Task: estimate the r2SCAN+U result for Mn4OF6 in P63mc.
Answer: θCW -160 K